Formula, Symmetry, Theory, Result
CsRbK₂MgAs₂, "R3m, No. 160", r²SCAN, "volume of the unit cell (hexagonal axes, Z = 3) 902.2 Å³"
Mo₂Ni₃P, "R3̄m, No. 166", r²SCAN, volume of the unit cell (hexagonal axes) 212.8 Å³; number of atoms in the cell 18
SrRu₂Si₂, "I4/mmm, No. 139", AM05, volume of the unit cell 177.1 Å³; number of atoms in the cell 10
CuTa₂S₄, "P3m1, No. 156", r2SCAN+D4, volume of the unit cell 124.0 Å³; number of formula units Z 1
rhodium trifluoride, "R3̄c, No. 167", GGA-PBEsol, volume of the unit cell (hexagonal axes) 279.9 Å³; number of formula units Z 6
PbZrO₄, "P2/c, No. 13", r²SCAN, volume of the unit cell (12 atoms) 157.7 Å³
Pt(BF4)F, P4/n, r²SCAN, volume of the unit cell (Z = 2) 180.6 Å³
TiRu₂RhAl₂, "P2/m, No. 10", r²SCAN, volume of the unit cell (Z = 1) 81.84 Å³; volume per atom 13.64 Å³
Ga₃P₂Bi, "I4̄m2, No. 119", r²SCAN, volume of the unit cell 285.9 Å³; number of atoms in the cell 12; volume per atom 23.82 Å³
Cu₁₀InSn, "C2/m, No. 12", HSE12s, volume of the unit cell 329.5 Å³; number of formula units Z 2
ZnPb₂S₃, "Immm, No. 71", MACE-MPA-0 (machine-learned potential), volume of the unit cell (12 atoms) 281.7 Å³; volume per atom 23.48 Å³
Pb4TeSeS2, Fmm2, SevenNet-0 (machine-learned potential), volume of the unit cell 1062 Å³; number of formula units Z 4; volume per atom 33.18 Å³
PtPdSi₄, "P4/mmm, No. 123", HSE, volume of the unit cell 94.87 Å³; number of atoms in the cell 6
Cs4H4TeS3, Cm, HSE, volume of the unit cell (Z = 2) 733.0 Å³
simple cubic arsenic, -, GGA-PBEsol, volume of the unit cell 19.54 Å³; number of atoms in the cell 1; volume per atom 19.54 Å³
Nb2In4Ga, P4/mbm, r²SCAN, volume of the unit cell 289.5 Å³; number of formula units Z 2; volume per atom 20.68 Å³